Calculated properties

Hf2MoPd [P4/mmm]; r²SCAN; average interband ε₂ between 800 and 2500 nm: 38
Pd4CuSb (palladium copper antimonide) [Cmmm, No. 65]; r²SCAN; average interband ε₂ between 800 and 2500 nm: 26